First-principles data

Compound, Symmetry, System, Theory, Result
KNaTe, Pnma, -, r²SCAN+rVV10, square root of the per-axis mean-square displacement (MSD) of K at 0 K 0.068 Å; square root of the per-axis mean-square displacement (MSD) of Na at 0 K 0.074 Å; square root of the per-axis mean-square displacement (MSD) of Te at 0 K 0.046 Å
TiNiAl2, P4/mmm, "(110) surface, 10.0 Å film", r²SCAN, "near-Fermi-level density of states (DOS, window half-width ≈ 0.2 eV) 0.718 states/eV per atom"